First-principles data

Q: What does r2SCAN give for monoclinic FeP$_{2}$Zr$_{2}$ (C2/m, no. 12)?
A: The Zr 4d orbital occupancy per atom is 3.2, the occupied Zr 4d band centre relative to E$_{F}$ is -3.08 eV, the Fe 3d orbital occupancy per atom is 7.0, the occupied Fe 3d band centre relative to E$_{F}$ is -2.09 eV, the P 3p orbital occupancy per atom is 3.8 and the occupied P 3p band centre relative to E$_{F}$ is -4.37 eV.